Ba2SrZr3O9 in Cmmm by rigid-ion Morse (force field) => volume of the unit cell 439.3 Å³, number of formula units Z 2
YHfN in P-6m2 by DFT-r2SCAN => conventional cell volume 105.4 Å³, number of formula units Z 2